First-principles data

## Sr₃Al₂Sn₂ (space group Immm), neutral Al vacancy, Al-rich conditions
r2SCAN results
defect formation enthalpy ΔH_f: 1.36 eV